DFT results

r2SCAN+rVV10 predicts that CsLiUSe3 (No. 63) has a net spin moment of 0.00 Bohr magnetons per atom.

r²SCAN gives CoBe3O (No. 115) a net spin moment of 0.00 Bohr magnetons per atom.

r²SCAN predicts that CuGa5Se8 (No. 111) has a net spin moment of 0.00 Bohr magnetons per atom.

r²SCAN gives AgCuRuO4 (Imma) a net spin moment of 0.29 Bohr magnetons per atom.

r2SCAN+rVV10 predicts that Tl2CuHgBr6 (No. 12) has a net spin moment of 0.00 Bohr magnetons per atom.

r2SCAN+U predicts that BaSr7MnTi7O24 (No. 160) has a net spin moment of 0.00 Bohr magnetons per atom.

r²SCAN predicts that delta-Ti3Hg (No. 221) has a net spin moment of 1.03 Bohr magnetons per atom.

r²SCAN predicts that ordered Ba0.125Sr0.375Ca0.5 (No. 71) has a net spin moment of 0.00 Bohr magnetons per atom.

HSE06 predicts that Zn3CoTe4O12 (No. 2) has a net spin moment of 0.15 Bohr magnetons per atom.

r²SCAN gives Sc16Ge15RuO56 (No. 166) (remark: the magnetic order is undecided) a net spin moment of 0.02 Bohr magnetons per atom.

LDA predicts that the MnCo2Al (110) surface (No. 225) (9.9-Å-thick slab) has a net spin moment of 1.00 Bohr magnetons per atom.

r²SCAN gives orthorhombic Ni2Si a net spin moment of 0.00 Bohr magnetons per atom.